Simulation summary

Compound & Symmetry & System & measured & Theory & Remark & Result \\
\hline
FeTiO$_{3}$ (iron(II) titanate) & Cc & - & FeTiO3 (ilmenite, R-3): formation enthalpy = -1233.3 kJ/mol (298 K) & r²SCAN+U & - & formation energy -2.57 eV/atom \\
La$_{2}$YPdPt$_{2}$Sn$_{3}$ & Amm2 & - & - & DFT-r2SCAN & - & colour CIELAB (L*) 76; colour CIELAB (a*) 4; colour CIELAB (b*) 2; colour CIELAB (C*) 4 \\
FrGaGe & P$\bar{6}$m2 & - & - & DFT-r2SCAN & - & wavelength (dip in reflectance) 600 nm; reflectance (dip in reflectance) 29 % \\
VRh$_{2}$Zn & Pmmm & (001) facet, terminated by Rh over Rh and 2 V and, on the other side, terminated by 2 Zn over Rh & - & DFT-r2SCAN & - & mean surface energy 1.95 J/m²; mean tensile surface stress averaged over directions 2.5 N/m \\
Ag$_{3}$(PO$_{4}$)$_{2}$ & P$\bar{1}$ & - & - & DFT-r2SCAN & - & hydrostatic bulk modulus 57.7 GPa \\
Ba$_{2}$SrMg$_{2}$ & Cmmm & - & - & DFT-r2SCAN & - & field gradient Vzz (Ba) 1.00 ×10²¹ V/m²; field gradient's asymmetry (Ba) 0.33; quadrupole coupling size (Ba) 5.70 MHz; highest NQR line (Ba) 2.90 MHz; field gradient Vzz (Sr) 1.46 ×10²¹ V/m²; field gradient's asymmetry (Sr) 0.42 \\
AgIn$_{3}$As$_{2}$Se$_{2}$ & P$\bar{4}$m2 & - & - & DFT-PBEsol & without LO-TO splitting & highest zone-center phonon 219 cm-1 \\
Sc$_{4}$NS$_{2}$ & Cmmm & - & - & DFT-r2SCAN & - & states at the Fermi level per eV per atom of its element (Sc 3d) 0.62; states at the Fermi level per eV per atom of its element (N 2p) 0.035; states at the Fermi level per eV per atom of its element (S 3p) 0.040 \\